With r2SCAN+rVV10, we obtain for HfInAg3Te4 [P-43m] a mean electron mass of 0.66 electron masses. With dielectric-dependent PBE0, we obtain for GaN with an a-BaMgO2 overlayer (remark: a learned potential made the glass) a calculated insulator gap of 4.690 eV. With r2SCAN meta-GGA, we obtain for AgSO4·H2O [P-1] an elastic constant (C45) of 3.5 GPa, an elastic constant (C46) of -3.1 GPa and an elastic constant (C56) of 6.9 GPa. With r2SCAN+rVV10, we obtain for Tl4OIBr [P21/m] a quadrupole coupling size (I) of 135 MHz, a highest NQR line (I) of 39.3 MHz, a field gradient Vzz (Br) of -2.65 ×10²¹ V/m², a field gradient's asymmetry (Br) of 0.28, a quadrupole coupling size (Br) of 19.7 MHz and a highest NQR line (Br) of 10.0 MHz.